Simulation summary

compound & space group & system & theory & remark & result \\
\hline
Ca$_{2}$MnB$_{10}$ (calcium manganese boride) & Pbam, no. 55 & - & r2SCAN & - & largest magnetic moment from the spin density integrated over an atomic sphere 2.66 μB; average spin splitting in the highest 1 eV of occupied states 0.057 eV; splitting between spin-up and spin-down bands averaged over the bottom 1 eV of empty states 0.049 eV; energy of the lowest competing magnetic order relative to the lowest altermagnetic order 3.3 meV per magnetic atom \\
Sr2Bi2O7 & Imma & +1% biaxial strain in the (010) plane & HSE06 & - & min. optical phonon freq. at Γ (imag. as negative) 48.75 cm⁻¹ \\
LiBaLaCl$_{6}$ (lithium barium lanthanum chloride) & P$\bar{3}$1c, no. 163 & - & r2SCAN+rVV10 & - & energy above the convex hull 112 meV atom⁻¹; E$_{coh}$ 4.42 eV atom⁻¹; crystal density 3.02 g/cm^3 \\
P42/mnm ZnF2(100) on F-43m GaAs(110) & - & - & r2SCAN+rVV10 with HSE06 band edges & - & valence band offset (film relative to the substrate) -4.85 eV; conduction band offset (film relative to the substrate) 0.00100 eV \\
Y$_{3}$Cu$_{3}$Sb$_{4}$ (yttrium copper antimonide) & I$\bar{4}$3d, no. 220 & point defect $\mathrm{H_{i}}$ & HSE06 & - & ε(0/+1) − E$_{v}$ 0.63 eV; donor ionization energy (0/+1) 0.00 eV \\
NaCl-type NaBr & - & sheared by +3.38% between the [110] and [001] axes & PBEsol & - & min. optical phonon freq. at Γ (imag. as negative) 136.9 cm⁻¹ \\
MnAu3Zn4 & I4/mmm & - & r2SCAN & - & enthalpy of formation -0.2 eV atom⁻¹ \\
NbCoB$_{3}$ (niobium cobalt boride) & Cmcm, no. 63 & - & r2SCAN & - & Nb 4d electron count per atom (filled states) 4.1; Nb 4d-band center vs. E$_{F}$ (occupied states) -4.67 eV; Co 3d electron count per atom (filled states) 7.8; Co 3d-band center vs. E$_{F}$ (occupied states) -2.39 eV; B 2p electron count per atom (filled states) 2.5; B 2p-band center vs. E$_{F}$ (occupied states) -5.84 eV \\
CsInO$_{2}$ (cesium indium oxide) & Pna2$_{1}$, no. 33 & - & r2SCAN & - & electron m* (∥ b) 0.37 m0; electron effective mass along [001] 0.38 m0; electron effective mass along a 0.38 m0 \\
VPbOF$_{5}$ & Pbcm, no. 57 & - & r2SCAN & - & EFG V$_{zz}$ (O) -3.53 ×10²¹ V/m²; quadrupole asymmetry parameter for oxygen 0.03; absolute value of the nuclear quadrupole coupling constant of oxygen 2.18 MHz; highest zero-field quadrupole resonance frequency of the O nuclei 0.655 MHz \\
KZn2(HPO4)(PO4) & P-1 & - & r2SCAN & - & shear modulus μ 17.1 GPa; E-modulus 45.4 GPa; Poisson ratio (ν) 0.33; crystal density 3.00 g/cm^3; bulk modulus B 44.1 GPa; elastic anisotropy index Aᵁ 0.57 \\
non-crystalline La$_{18.18}$Si$_{18.18}$O$_{63.64}$ & - & point defect $\mathrm{Ca_{La}}$, averaged over sites & HSE06 & this method failed its lab check; a learned potential made the glass; the carrier often lies away from the defect & acceptor ionization energy (-1/0) 1.17 eV; E$_{c}$ − ε(-1/0) 4.67 eV \\
MgGa$_{2}$O$_{4}$ (magnesium gallium oxide) & P4$_{1}$22, no. 91 & point defect $\mathrm{Ga_{Mg}}$, at the defect's most favorable μ limit & r2SCAN with HSE06 band edges & further charges may be stable & E$_{f}$(q = +1, E$_{F}$ = E$_{VBM}$) -3.71 eV \\
Ca-Au-Bi compound Ca$_{3}$Au$_{2}$Bi$_{2}$ & Cmmm, no. 65 & - & r2SCAN+rVV10 & - & N(E$_{F}$) 0.30 per eV per atom \\
half-Heusler SnAuSc & - & point defect $\mathrm{V_{Sn}}$, at the defect's most favorable μ limit & r2SCAN with HSE06 band edges & - & E$_{f}$(q = +2, E$_{F}$ = E$_{VBM}$) 3.25 eV; E$_{f}$(q = +1, E$_{F}$ = E$_{VBM}$) 3.00 eV; E$_{f}$(q = 0, E$_{F}$ = E$_{VBM}$) 2.92 eV; E$_{f}$(q = -1, E$_{F}$ = E$_{VBM}$) 3.02 eV; E$_{f}$(q = -2, E$_{F}$ = E$_{VBM}$) 3.50 eV; E$_{f}$(q = -3, E$_{F}$ = E$_{VBM}$) 4.04 eV \\
Ti-Ir-Al compound Ti$_{3}$Ir$_{3}$Al$_{2}$ & R3m, no. 160 & - & r2SCAN & - & volume 15 Å³ per atom \\
Cr4ZnGaC2 & P-6m2 & no spin & r2SCAN & - & crystal density 7.00 g/cm^3; E$_{coh}$ 4.15 eV atom⁻¹; density of states at the Fermi level 0.644 per eV per atom \\
La8NTe3S3 & R-3m & - & r2SCAN+rVV10 & - & saturation magnetization 0.022 T; spin polarization at E$_{F}$ -54 % \\
BiInS (bismuth indium sulfide) & C2/m, no. 12 & - & r2SCAN+rVV10 & - & elastic constant C$_{11}$ 28.0 GPa; elastic constant C$_{12}$ 12.9 GPa; elastic constant C$_{13}$ 14.8 GPa; elastic constant C$_{22}$ 69.2 GPa; elastic constant C$_{23}$ 13.2 GPa; elastic constant C$_{33}$ 19.6 GPa \\
BiSc$_{6}$As$_{2}$S$_{3}$ & C2/m, no. 12 & - & r2SCAN & - & elastic constant C$_{46}$ -10.2 GPa \\
Mn-Pt-Pd compound MnPt$_{2}$Pd$_{8}$ & C2/m, no. 12 & in the ferromagnetic phase & N12 & doubtful: it includes the strain energy of another functional's geometry & enthalpy of formation -0.1 eV atom⁻¹ \\
FeRe$_{2}$O$_{8}$ (iron rhenium oxide) & C2/m, no. 12 & - & HSE06 & - & theoretical E$_{g}$ (direct) 2.27 eV; theoretical band gap including spin-orbit coupling 2.00 eV \\
Sr-Ir-Pt compound SrIrPt & Imma, no. 74 & - & r2SCAN & - & shear modulus μ 66.8 GPa; E-modulus 174 GPa; Poisson ratio (ν) 0.30; crystal density 13.6 g/cm^3; bulk modulus B 147 GPa; elastic anisotropy index Aᵁ 0.18 \\
Co$_{2}$Sc$_{2}$O$_{7}$ (cobalt scandium oxide) & I4$_{1}$/a, no. 88 & - & r2SCAN+U & - & energy above the convex hull 67 meV atom⁻¹; crystal density 4.98 g/cm^3 \\
Y$_{3}$Rh$_{4}$Ge$_{4}$ (yttrium rhodium germanide) & Immm, no. 71 & - & r2SCAN & - & L* 76; colour parameter a* 3; yellowness (b*) 9; chroma (C*$_{ab}$) 10 \\
Ca$_{3}$AlP$_{3}$ (calcium aluminum phosphide) & Cmce, no. 64 & - & r2SCAN & - & m$_{e}$* (DOS) 0.62 m0; effective conduction band density of states (300 K) 1.2e+19 cm^-3; energy separation to the next conduction band 0.38 eV; hole effective mass m$_{h}$* 1.4 m0; hole density-of-states effective mass 1.7 m0; effective density of states in the valence band at 300 K 5.6e+19 cm^-3 \\
HgCoCl4 & P-42c & - & HSE06 & - & largest unsigned sphere-projected magnetic moment among cobalt sites 2.60 μB \\
IBr & P2$_{1}$/c, no. 14 & under 4 GPa pressure & PBEsol+D3 & without LO-TO splitting & highest-frequency Γ mode without LO–TO splitting 213 cm⁻¹ \\
HfZrVS$_{6}$ (hafnium zirconium vanadium sulfide) & R3, no. 146 & neutral point defect $\mathrm{Vac_{V}}$, periodic cell with 36 atoms & r2SCAN+D3(BJ) & - & DOS near E$_{F}$ (about ±0.4 eV) 0.303 states/eV per atom; spin polarisation near the Fermi level -12.38 %; total spin magnetic moment of the cell 0.741 μB; maximum atom-resolved spin moment 0.225 μB \\
TmPdZn & P-62m & - & r2SCAN & - & N(E$_{F}$) 0.66 per eV per atom \\
MgBe$_{3}$SeTe$_{3}$ & R3m, no. 160 & -0.8% [0001] uniaxial strain & r2SCAN & - & min. optical phonon freq. at Γ (imag. as negative) 38.43 cm⁻¹ \\
inverse spinel In$_{2}$MgO$_{4}$ & Imma, no. 74 & at a temperature of 300 K & r2SCAN & - & frequency below which phonons contribute 50% of κ$_{L}$ 59 cm⁻¹; frequency below which phonons contribute 90% of κ$_{L}$ 156 cm⁻¹ \\